Calculated properties

* YPb2 in P2_1/m: PBEsol unit cell volume 164.9 Å³, number of atoms in the cell 6, volume per atom 27.49 Å³
* Mn2Sn2Ge in Cmce: PBE unit cell volume (Z = 8) 717.2 Å³